Simulation summary

According to r²SCAN, YRhAl11 in C2/m has a volume of 17 Å³ per atom.

According to r²SCAN, monoclinic RuAg2BaF8 in P2/m has a field gradient Vzz (Ru) of 18.8 ×10²¹ V/m², a field gradient's asymmetry (Ru) of 0.41, a quadrupole coupling size (Ru) of 209 MHz and a highest NQR line (Ru) of 60.8 MHz.